First-principles data

Compound  Symmetry  Method  Result
Mg3Sc2La  P4/mmm, #123  HSE06  volume of the conventional unit cell 155.5 Å³; number of atoms in the cell 6
ordered MgSn0.5Si0.5P2  I-4, #82  r2SCAN  volume of the conventional unit cell 366.2 Å³; number of atoms in the cell 16
Y4IrSe3  Cmmm  r2SCAN  volume of the conventional unit cell (16 atoms) 392.3 Å³
ordered Mg0.5Zn0.25Cd0.25O  I-4, #82  r2SCAN  volume of the conventional unit cell 204.7 Å³; number of atoms in the cell 16
ordered FeNi6Al0.5Ga0.5  I4/mmm, #139  MACE-MPA-0 (machine-learned potential)  volume of the conventional unit cell (32 atoms) 360.5 Å³
Al2Ge2O7  C2/c  LDA  volume of the conventional unit cell 486.4 Å³; number of atoms in the cell 44
Hf2TaS2Se4  P3m1, #156  r2SCAN+rVV10  volume of the conventional unit cell (9 atoms) 208.7 Å³
ordered In0.25Ga0.25Al0.5N  Amm2, #38  r2SCAN  volume of the conventional unit cell (16 atoms) 189.8 Å³
Ir5V  P4/mmm, #123  r2SCAN  volume of the conventional unit cell 84.06 Å³; number of atoms in the cell 6; volume per atom 14.01 Å³
NbV3Ru2  Cmmm  r2SCAN  volume of the conventional unit cell 167.6 Å³; number of atoms in the cell 12
AlB4N5  I-4m2, #119  LDA  volume of the conventional unit cell 131.2 Å³; number of atoms in the cell 20
In5SbSe2Te7  P3m1, #156  rVV10  volume of the conventional unit cell 468.3 Å³; number of formula units Z 1; volume per atom 31.22 Å³